monoclinic BiAs2SbSe2Te4 (space group Pm) was studied in MGGAC, where its direction-averaged hole mass mh (harmonic mean) equals 0.383 m_e.